Simulation summary

According to MACE-MPA-0+D3(BJ) (machine-learned potential), AsBe2P3Si2 (space group No. 5) has a unit cell volume of 266.6 Å³ and a number of formula units Z of 2.
According to PET-OMat-S (machine-learned potential), BeCdSe3Sn (space group No. 11) has a unit cell volume (12 atoms) of 314.1 Å³ and a volume per atom of 26.18 Å³.
According to r²SCAN, Ge5Si3W4 (space group No. 44) has a unit cell volume of 346.5 Å³ and a number of formula units Z of 2.
According to r²SCAN, BaLa2O7W (space group No. 14) has a unit cell volume of 646.8 Å³ and a number of formula units Z of 4.